Ba2YCu3O7 (Pmmm): calculated and measured properties

Heat capacity at 300 K
- calculated, r²SCAN, quasi-harmonic to first order, at constant pressure, with the electrons' part, if any: 286 J/(K mol Ba2YCu3O7)
- expt.: 290 J/(mol K) (heat capacity, 298 K, approximate value, nominal oxygen content)
- expt.: 287 J/(mol K) (heat capacity, ceramic, 297 K, 86% dense)

Grüneisen parameter at 300 K
- calculated, r²SCAN, quasi-harmonic to first order: 1.84
- expt.: 3 (300 K, oxygen content 7-y)
- expt.: 3.1 (average value)
- expt.: 1.67 (from expansion, compressibility, specific heat, density)